Formula, Symmetry, Functional, (V_xx − V_yy)/V_zz at the B site, Magnitude of C_Q(B) [MHz], Highest NQR transition frequency for B [MHz]
lithium niobium boride (LiNb2B6), #191, r2SCAN, 0.34, 0.614, 0.313